Formula; Space group; Method; Remark; Bulk modulus [GPa]
Ti6N; Cmmm; DFT (PBEsol); -; 130
TbFe4C; P6/mmm; DFT (r2SCAN); -; 155
Bi2O2Te; P-3m1; DFT (r2SCAN); -; 86
Sc3Co6In2Ga; C2/m; PET-OMat-S (machine-learned potential); -; 133
MgZn2O3; Imm2; DFT (r2SCAN); -; 141
Ca3AlN; Pm-3m; DFT (r2SCAN); -; 54
Sc4CoPt2; R-3m; DFT (r2SCAN); -; 111
MoRh8; P-6m2; DFT (r2SCAN); -; 287
PrZnGa; P63/mmc; DFT (r2SCAN); -; 71
Nb2Co2InBi; I-42d; DFT (r2SCAN); -; 156
KMn2Br7; Cmmm; DFT (PBEsol); not the ground state; 12
ScPdZn3; Pm-3m; DFT (r2SCAN); -; 107